Simulation summary

Formula, Space group, Functional, Remark, Result
amorphous Si52B28K20 oxide, -, r²SCAN+rVV10, a learned potential made the glass, material density 2.179 g/cm3; elastic modulus 40.4 GPa; avg. CN of cations 4.30; mean bond length 1.962 Å; ΔE_form -2.77 eV per atom
melt-quenched amorphous Ge₂₁As₄₈Se₃₁ (at.%), -, r²SCAN+rVV10, a learned potential made the glass, material density 4.628 g/cm3; elastic modulus 26.297 GPa; mean coordination number 2.887; mean bond length 2.450 Å; ΔE_form -0.018 eV per atom
Ag2HgSnSe3S, Cm, r²SCAN+rVV10, -, D_calc 6.25 g/cm3; energy above the convex hull of competing phases 22 meV per atom; atomization energy per atom 2.97 eV per atom
CaAgFeF₆, "P4₂nm, no. 102", r²SCAN+U, -, D_calc 3.99 g/cm3
PbSn₂Cd₂Te₅, "I4mm, no. 107", r²SCAN, -, D_calc 6.968 g/cm3; ⟨d_NN⟩ 3.061 Å; a-axis lattice constant 4.466 Å; lattice constant c 31.25 Å; mean Cd-site bond distance (CN = 6) 3.114 Å
"melt-quenched amorphous SiO₂–Al₂O₃–Y₂O₃ (64.9 mol% SiO₂, 21.6 mol% Al₂O₃, 13.5 mol% Y₂O₃)", -, r²SCAN+rVV10, a learned potential made the glass, material density 3.139 g/cm3; elastic modulus 87.115 GPa; avg. CN of cations 4.612; mean bond length 1.878 Å; ΔE_form -3.218 eV per atom
ScTiNi₄Al₂, "P4/mmm, no. 123", r²SCAN, -, D_calc 6.079 g/cm3; ⟨d_NN⟩ 2.541 Å; a-axis lattice constant 4.182 Å; lattice constant c 5.959 Å; mean Ni-site bond distance (CN = 14) 2.738 Å
AuTaN2, P-1, r²SCAN, -, D_calc 12.67 g/cm3; energy above the convex hull of competing phases 236 meV per atom; atomization energy per atom 5.82 eV per atom
Fe₃Zn₅, "Cmmm, no. 65", r²SCAN, -, D_calc 8.01 g/cm3; energy above the convex hull of competing phases 18 meV per atom; atomization energy per atom 2.68 eV per atom; density of states at the Fermi energy 0.33 per eV per atom
Zr₃O, "C2/m, no. 12", r²SCAN, -, D_calc 6.67 g/cm3; atomization energy per atom 6.46 eV per atom; density of states at the Fermi energy 0.412 per eV per atom
amorphous Ti39Ta37Zr24 oxide, -, r²SCAN+rVV10, a learned potential made the glass, material density 5.93 g/cm3
Y3C5I, C2/m, rev-vdW-DF2, -, D_calc 4.87 g/cm3; energy above the convex hull of competing phases 40 meV per atom; density of states at the Fermi energy 0.26 per eV per atom